Crystal, Space group, System, Method, Remark, Result
Zr4TiIn5, P4/mmm, -, r²SCAN, -, C11 174 GPa; C12 49.8 GPa; C13 74.2 GPa; C33 144 GPa; C44 80.5 GPa; C66 32.6 GPa
hcp Ir, P63/mmc, -, MEAM (force field), -, lowest Γ-point phonon frequency excluding acoustic modes (imaginary reported as negative) 144.3 cm^-1
Ni2PtIn, I-4m2, -, r²SCAN, -, calculated band gap including spin-orbit coupling 0.00 eV
Ca2TiMoO6, P21/c, -, r2SCAN+U, -, TCW -18 K
Cu2V2Se3S3, Pm, -, r2SCAN+D3(BJ), -, mean atomic volume 18 A^3/atom
RbMnBr2Cl, R-3m, -, r2SCAN+U+rVV10, -, VB1–VB2 splitting in the spin channel of the VBM 0.00 eV
BaCa2MgO, P4/mmm, -, LDA, without LO-TO splitting, ω_max(Γ) 239 cm^-1
TmCuMo2O8, C2/c, -, r²SCAN, -, volumetric mass density 6.77 g/cm^3; energy relative to competing phases 5 meV atom⁻¹
Sr2YPd4Sb3, P-4m2, -, r²SCAN, -, mean Bader effective charge QB of Sr 1.41 e; mean Bader effective charge QB of Y 1.61 e; mean Bader effective charge QB of Pd -0.83 e; mean Bader effective charge QB of Sb -0.37 e
Ti2Ni2GaSb, I-42d, Sb vacancy defect (Vac_Sb), r2SCAN with HSE06 band edges, further charges may be stable, zero-phonon line (ZPL) for hole capture at q = 0 0.49 eV; relaxation energy for hole capture in charge state 0 0.06 eV; emission peak energy for radiative hole capture in charge state 0 0.43 eV; photoluminescence linewidth at room temperature for recombination of a valence-band hole with the defect in charge state 0 0.13 eV
cubic CaSiO3 perovskite, Pm-3m, "Au atom occupying a Ca lattice site (Au_Ca), 1 in 8", DD-r2SCANH, -, total magnetization of the cell 1 μ_B; maximum local spin moment 0.636 μ_B
FeIr2Pd, R-3m, -, r²SCAN, -, magnetic polarization J 0.65 T; P(EF) 20 %
K4Fe2O5, P21/c, -, r2SCAN with spin–orbit coupling, -, magnetic anisotropy constant K 0.039 MJ/m³; magnetocrystalline energy 0.023 meV per magnetic atom
Mn3Co4Al, I4/mmm, -, r²SCAN, -, net spin moment 1.5 Bohr magnetons per atom
La2PdZn7, P-4m2, -, r²SCAN, -, colour parameter L* 83; CIELAB red-green coordinate a* 0.00; colour coordinate b* 4; CIELAB chroma 4
VCoIrZn, F-43m, -, r²SCAN, -, shear modulus 81.9 GPa; Young's modulus 219 GPa; lateral contraction ratio ν 0.34; volumetric mass density 11.9 g/cm^3; bulk modulus 225 GPa; universal anisotropy factor AU 1.6